crystal, space group, method, remark, magnetic moment [μB per formula unit]
orthorhombic GeAsSe, "Cmc2₁, #36", r2SCAN+D4, -, 0.00
hexagonal Zn₂Ti₃O₈, "P6₃mc, #186", r2SCAN, -, 0.00
tetragonal CrPt₂, "I4/mmm, #139", r2SCAN, -, 0.00
rock-salt BaO, "Fm3̄m, #225", r2SCAN, -, 0.00
monoclinic K₂NiFeCl₆, "P2₁/c, #14", r2SCAN+U+rVV10, -, 0.00
monoclinic FeP₂O₇, "P2₁, #4", r2SCAN, -, 4.0
monoclinic MnCr₂Se₄, "C2/m, #12", r2SCAN, -, 0.00
cubic FeHfTe, "F4̄3m, #216", r2SCAN+rVV10, -, 0.00
La2Ni5Ga5, Amm2, PBE, -, 0.00
Li2PtSi2, I41/amd, r2SCAN, -, 0.00
high-pressure Ama2 LiBH₄, -, r2SCAN, -, 0.00
monoclinic Mn₄S₃Se, "Cm, #8", r2SCAN+rVV10, not the ground state, 20.0
BaSrFe2O6, P4/mmm, HSE06, -, 8.00
Mn4PdAl5, P4/mmm, PBEsol, another spin order may be lower, 8.57
monoclinic CoFe, "C2/m, #12", PBE, -, 4.37
Gd2TaO5, Pnma, r2SCAN, -, 0.00